DFT results

compound	symmetry	observed	theory	remark	result
L21 AlCu₂Ti	-	-	LDA	-	density of electronic states g(E) within roughly 0.2 eV on either side of the Fermi level 0.419 states/eV per atom; average v_F 4.965 10⁵ m/s
WTaSi₄	P4/mmm	-	r2SCAN	-	density of electronic states g(E) within roughly 0.2 eV on either side of the Fermi level 0.195 states/eV per atom; Drude ħω_p (rms average over x, y and z) 3.930 eV; ω_p (basal plane) 4.534 eV; Drude plasma energy ħω_p along the c axis 2.285 eV; ⟨ρλ⟩ (orientational average) 23.02 10⁻¹⁶ Ω m²; basal-plane ρλ 17.45 10⁻¹⁶ Ω m²
Li2MgSiO4	Pc	-	HSE06	-	theoretical smallest direct gap 7.04 eV
zinc-blende GaAs	F-43m	band gap 1.4 eV (zincblende)	GW (G₀W₀@PBE)	-	theoretical band gap E_g 1.35 eV
SnS2O7	C2	-	PBE	-	crystallographic density D_x 2.76 g/cm^3; cohesive energy E_c 4.37 eV per atom
AlB2-type magnesium diboride	-	-	revPBE	-	density of electronic states g(E) within roughly 0.2 eV on either side of the Fermi level 0.232 states/eV per atom; average v_F 8.384 10⁵ m/s
TaTl₃O₄	I4̄3m	-	r2SCAN	-	E_form -1.69 eV per atom
calcite calcium carbonate	-	thermal conductivity 3.57 W/(m K) (calcite), thermal conductivity 4.64 W/(m K) (in the basal plane, 273 K), thermal conductivity 5.4 W/(m K) (calcite, single crystal, along c, 273 K)	PBEsol	-	lowest zone-center optical phonon frequency (negative if imaginary) 98.33 cm^-1; Tr(κ_L)/3 at 300 K 3.051 W/(m K); lattice thermal conductivity perpendicular to the c axis at 300 K 3.047 W/(m K); c-axis κ_lat at 300 K 3.059 W/(m K); average κ_L at 300 K (isotopically pure) 3.059 W/(m K)
MoSe2, doped with 10^18.5 cm⁻³ Nb, grown at 1100 °C with anion share 0.9 and 10^−2.5 bar of hydrogen	-	-	VASP (PBEsol with hybrid band edges)	in holes, at the solubility limit	base-10 logarithm of the doping limit per cm³ 20.57
NpF4	I422	-	HSE06	-	theoretical band gap E_g 3.73 eV
HfTiTa2O8	C222	-	PBEsol	doubtful	density of electronic states g(E) within roughly 0.4 eV on either side of the Fermi level 0.428 states/eV per atom; spin polarization near E_F 62.82 %
AuLi₃Na₂S₃	Cccm	-	DD-r2SCANH with spin-orbit coupling	-	theoretical band gap E_g 4.03 eV